DFT results

When Ni4Au2Si7 in C2/m is calculated with r²SCAN, the mean Bader charge (Ni) is -0.81 e, the mean Bader charge (Au) is -0.49 e and the mean Bader charge (Si) is 0.60 e.
When orthorhombic Tb$_{3}$Cu$_{4}$Sn$_{4}$ in Immm is calculated with r²SCAN, the nearest neighbours (Cu–Cu) is 2.58 Å, the nearest neighbours (Cu–Sn) is 2.61 Å and the nearest neighbours (Tb–Sn) is 3.04 Å.
When monoclinic NaGeTaO$_{5}$ in C2/c is calculated with r²SCAN, the nearest neighbours (Ge–O) is 1.74 Å, the nearest neighbours (Ta–O) is 1.95 Å and the nearest neighbours (Na–O) is 2.31 Å.
We ran r2SCAN+rVV10 on monoclinic Ba$_{8}$Rh$_{2}$Pt in C2/m and found that its mean Bader basin volume (Ba) is 47.5 Å³, its mean Bader basin volume (Rh) is 42.0 Å³ and its mean Bader basin volume (Pt) is 45.4 Å³.
When Ba3La3Cu6O14 in Fmm2 is calculated with r²SCAN, the theoretical band gap is 0.00 eV.
We ran r²SCAN on tetragonal BaSrTi$_{2}$O$_{6}$ in P4/mmm and found that its mean Bader charge (Ba) is 1.57 e, its mean Bader charge (Sr) is 1.64 e, its mean Bader charge (Ti) is 2.33 e and its mean Bader charge (O) is -1.31 e.
When rhombohedral Cs$_{4}$BaV$_{6}$O$_{18}$ in R3c is calculated with r²SCAN, the theoretical band gap is 3.45 eV.
We ran r²SCAN on a neutral missing oxygen atom ($\mathrm{v_{O}}$) in monoclinic Ba$_{2}$LaNbO$_{6}$ in C2/m (4i site at (0.27, 0, 0.2), O-rich conditions) and found that its unrelaxed formation energy is 6.77 eV and its change of net moment is 0.0 μB.
We ran PBEsol+D3(BJ) on CuAgGa2Se4 in P1 (remark: doubtful: it includes the strain energy of another functional's geometry) and found that its energy relative to the I-4 order is 51.74 meV/atom.
When Ni (111) (Fm$\bar{3}$m) on top of Y$_{6}$WO$_{12}$ (10$\bar{1}$1) (R$\bar{3}$) is calculated with r2SCAN+rVV10, the shortest distance across is 2.00 Å and the interface dipole is 1.60 eV.
We ran r2SCAN with HSE06 band edges on N on O's site in Al3O3N in R-3m and found that its zero phonon line (electron capture at charge 0) is 4.09 eV, its mean phonon energy (electron capture at charge 0) is 80 meV and its emission peak if radiative (electron capture at charge 0) is 3.11 eV.
When tetragonal Sr$_{5}$OS$_{4}$ in I4 is calculated with r2SCAN+rVV10, the quadrupole coupling size (S) is 1.78 MHz and the highest NQR line (S) is 0.900 MHz.
When the TaIr$_{3}$ (110) (Pm$\bar{3}$m)/BAs (110) (F$\bar{4}$3m) contact is calculated with r2SCAN+rVV10 with HSE06 band edges (remark: this method failed a lab check: a barrier's change between two metals on one substrate), the electron barrier is 1.25 eV and the hole barrier is 0.50 eV.
When rhombohedral Hf$_{5}$Ga$_{2}$C$_{3}$ in R$\bar{3}$m is calculated with r²SCAN, the bulk modulus is 161 GPa.
When monoclinic La$_{4}$SiSeS$_{2}$ in P2/m is calculated with r²SCAN, the volume is 27.7 Å³/atom.
When a (111)-oriented surface of orthorhombic GdZnSi$_{3}$ in Cmmm is calculated with r2SCAN+rVV10 (remark: perhaps lowered by a distortion), the surface energy is 0.79 J/m2.
We ran r2SCAN, for the best-conducting or the mean polarisation on La5IrIn2 in Pbam (remark: above a zero of ε1 at 0.28 eV that is too damped to count) and found that its energy of the lowest plasmon for the best-conducting or the mean polarisation is 11.76 eV.
When orthorhombic BaGeSe$_{3}$ in Cmce is calculated with r2SCAN+rVV10, the electron density of states mass is 0.34 m_e, the effective density of conduction states at 300 K is 5e+18 per cm³, the distance to the next conduction band is 0.36 eV, the hole mass is 0.61 m_e, the hole density of states mass is 1.6 m_e and the effective density of valence states at 300 K is 4.9e+19 per cm³.
When rhombohedral V$_{2}$Co$_{3}$Zn$_{2}$ in R$\bar{3}$m is calculated with r²SCAN, the volume is 12.5 Å³/atom.
We ran Boltzmann equation in r2SCAN on monoclinic Ag$_{2}$InGaTe$_{2}$Se$_{2}$ in Pc and found that its share of the lattice thermal conductivity that is tunnelling between modes at 300 K by the Boltzmann equation in r2SCAN is 10.57 %, its ratio of the best direction's lattice thermal conductivity to the worst's at 300 K by the Boltzmann equation in r2SCAN is 1.14, its lattice thermal conductivity in its worst direction at 300 K by the Boltzmann equation in r2SCAN is 0.92 W/(m K), its mean width of the phonons, as a share of their frequency, at 300 K by the Boltzmann equation in r2SCAN is 4.90 % and its mean lattice thermal conductivity at 300 K by the Boltzmann equation in r2SCAN is 0.98 W/(m K).
We ran r²SCAN on monoclinic HfPd$_{6}$Cu$_{2}$ in C2/m and found that its states at the Fermi level is 0.33 per eV per atom.
We ran HSE on monoclinic BaZrAs$_{2}$O$_{8}$ in C2/m and found that its theoretical band gap is 5.81 eV.
When monoclinic Sr$_{3}$NbO$_{6}$ in P2$_{1}$/c is calculated with HSE, the theoretical band gap is 0.36 eV.
When orthorhombic Ba$_{4}$In$_{2}$AlGaO$_{10}$ in Imm2 is calculated with GGA-PBEsol (remark: doubtful), the hole mass (harmonic mean over directions) is 0.697 m_e.
When mobile holes (h⁺) in orthorhombic CaIr$_{2}$B$_{2}$ in Fddd is calculated with HSE06 with spin–orbit coupling, the highest power factor over relaxation time (300 K) is 2.2 ×10¹⁰ W/(m K² s), the highest power factor over relaxation time (600 K) is 8.5 ×10¹⁰ W/(m K² s) and the highest power factor over relaxation time (900 K) is 16 ×10¹⁰ W/(m K² s).
When Mg3ZnS4 in P-43m is calculated with r2SCAN with HSE06 band edges, the p type limit above valence band is 0.39 eV and the n type limit below conduction band is -0.01 eV.
We ran r2SCAN+rVV10 on rhombohedral Li$_{4}$Sm$_{3}$TbTe$_{8}$ in R$\bar{3}$m and found that its distance to the next valence band is 0.03 eV.
When VSiF6 in R-3 is calculated with r2SCAN+U, the other spins edge below the valence band top is 4.83 eV and the other spins edge above the conduction band bottom is 0.60 eV.
We ran vdW-DF-C09 on tetragonal Hf$_{3}$ZrO$_{8}$ in P$\bar{4}$m2 (-2% (001) biaxial strain) and found that its mean electron effective mass is 1.08 m_e.
When a Sc$_{2}$Ti$_{2}$O$_{7}$/1L-MoS$_{2}$ stack is calculated with r²SCAN (remark: a learned potential made the glass; this method failed its lab check), the insulator density is 3.441 g/cm³ and the insulator's optical permittivity is 4.305.
When monoclinic Rb$_{4}$CdZnSn$_{2}$ in C2/m is calculated with optB86b-vdW, the theoretical band gap is 0.31 eV.
We ran r2SCAN+U on orthorhombic ZnAlCrO$_{4}$ in Imma and found that its energy above hull is 2 meV/atom and its density is 5.01 g/cm³.